Computed values

We ran DFT-r2SCAN on KPd<sub>2</sub>O<sub>3</sub> (R-3m) and found that its density is 5.00 g/cm³, its energy above competing phases is -48 meV/atom and its cohesive energy is 3.85 eV/atom.
When WRe<sub>2</sub>Ge (Fm-3m) is calculated with DFT-r2SCAN, the density is 17.65 g/cm³, the energy above competing phases is 249 meV/atom, the cohesive energy is 6.49 eV/atom and the states at Fermi level is 0.47 per eV per atom.